Calculations on Ba5Bi2OTe [P4/mmm] with MACE-MPA-0 (machine-learned potential) yield a unit cell volume of 364.0 Å³, a number of atoms in the cell of 9 and a volume per atom of 40.45 Å³.